compound, space group, case, theory, Seebeck coefficient S at 900 K and zero doping for a scattering rate proportional to the density of states [μV/K]
Au3La3Sb4, I-43d, "temperature: 900, bands: hse06", "Boltzmann transport with scattering in proportion to the density of states (r²SCAN's bands fitted to HSE06's, with spin-orbit coupling)", -428